Computed values

r2SCAN+rVV10 run on triclinic NbKH2Cl8 in P-1 finished: electron effective mass m* (in-plane) = 4.9 m₀, m*_DOS (electrons) = 8.5 m₀, effective conduction band density of states (300 K) = 6.2e+20 cm^-3, energy separation to the next conduction band = 0.01 eV, effective mass (holes) = 6.7 m₀, in-plane mh* = 6.9 m₀
r2SCAN+rVV10 run on monoclinic C10H8Hg2N6S4 in C2/c finished: electron effective mass m* (in-plane) = 2.1 m₀, m*_DOS (electrons) = 3.6 m₀, effective conduction band density of states (300 K) = 1.7e+20 cm^-3, energy separation to the next conduction band = 0.00 eV, effective mass (holes) = 6.8 m₀, in-plane mh* = 6.1 m₀
r2SCAN+rVV10 run on orthorhombic ScS2H in Cmc2_1 finished: electron effective mass m* (in-plane) = 0.87 m₀, m*_DOS (electrons) = 1.7 m₀, effective conduction band density of states (300 K) = 5.5e+19 cm^-3, energy separation to the next conduction band = 0.16 eV, effective mass (holes) = 0.59 m₀, in-plane mh* = 0.41 m₀
r2SCAN+rVV10 run on monoclinic Au3As2F18 in P2_1/c finished: electron effective mass m* (in-plane) = 13 m₀, m*_DOS (electrons) = 15 m₀, effective conduction band density of states (300 K) = 1.5e+21 cm^-3, energy of the next same-spin conduction band above the lowest conduction band = 0.57 eV, density-of-states mass md* for holes = 20 m₀, valence band effective density of states Nv at 300 K = 2.3e+21 cm^-3
r2SCAN+rVV10 run on triclinic SrH4P2O6 in P-1 finished: electron effective mass m* (in-plane) = 2.4 m₀, m*_DOS (electrons) = 5.1 m₀, effective conduction band density of states (300 K) = 2.9e+20 cm^-3, energy separation to the next conduction band = 0.01 eV, effective mass (holes) = 7.4 m₀, in-plane mh* = 6.0 m₀
r2SCAN+rVV10 run on PdH2S4O14 in P21/c finished: electron effective mass m* (in-plane) = 36 m₀, m*_DOS (electrons) = 16 m₀, effective conduction band density of states (300 K) = 1.6e+21 cm^-3, energy of the next same-spin conduction band above the lowest conduction band = 0.00 eV, ΔE from CBM to opposite-spin CBM = 3.15 eV, effective mass (holes) = 4.0 m₀
r2SCAN+U+rVV10 run on monoclinic FeOHCl in P2_1/c finished: electron effective mass m* (in-plane) = 18 m₀, m*_DOS (electrons) = 16 m₀, effective conduction band density of states (300 K) = 1.6e+21 cm^-3, energy of the next same-spin conduction band above the lowest conduction band = 0.00 eV, effective mass (holes) = 41 m₀, in-plane mh* = 31 m₀
r2SCAN+rVV10 run on Pb2Ti3O8 in C2/m finished: electron effective mass m* (in-plane) = 1.5 m₀, m*_DOS (electrons) = 1.8 m₀, effective conduction band density of states (300 K) = 5.9e+19 cm^-3, energy separation to the next conduction band = 0.36 eV, effective mass (holes) = 0.67 m₀, in-plane mh* = 1.1 m₀
r2SCAN+rVV10 run on orthorhombic NpGd3O4Br4 in Amm2 finished: electron effective mass m* (in-plane) = 3.6 m₀, m*_DOS (electrons) = 3.4 m₀, effective conduction band density of states (300 K) = 1.6e+20 cm^-3, energy of the next same-spin conduction band above the lowest conduction band = 0.04 eV, density-of-states mass md* for holes = 20 m₀, valence band effective density of states Nv at 300 K = 2.2e+21 cm^-3
r2SCAN+rVV10 run on monoclinic Ag4SBr2 in P2_1/m finished: electron effective mass m* (in-plane) = 0.37 m₀, m*_DOS (electrons) = 0.43 m₀, effective conduction band density of states (300 K) = 7.1e+18 cm^-3, energy separation to the next conduction band = 0.69 eV, effective mass (holes) = 1.6 m₀, in-plane mh* = 1.1 m₀